Calculated properties

According to r²SCAN+D4, monoclinic bismuthyl iodate (BiO(IO3)) (P2_1/c, #14) has a density of 7.42 g/cm³.
According to PBE, tetragonal WGeSi (I4mm, #107) has a density of states within about 0.2 eV of the Fermi level of 0.148 states/eV per atom.
According to revPBE, L11 AgPt has a volume of 16.8 Å³/atom.
According to GFN1-xTB (tight binding), wurtzite carborundum (pressure: 1.5 GPa) has a lowest optical phonon at the zone centre (negative if imaginary) of 232.3 cm⁻¹.